Calculated properties

scandium aluminum phosphide (ScAl₇P₈) (P3m1); r²SCAN; total spin moment per formula unit 0.00 μB
rhodium niobium selenide (RhNb₉Se₂₀) (P1̄); r2SCAN+rVV10; total spin moment per formula unit 0.00 μB
BaCaIrH5 (C2/m); r²SCAN; total spin moment per formula unit 0.00 μB
Y-Ag-Bi compound Y₆AgBi₂ (P6̄2m); r²SCAN; total spin moment per formula unit 5.5 μB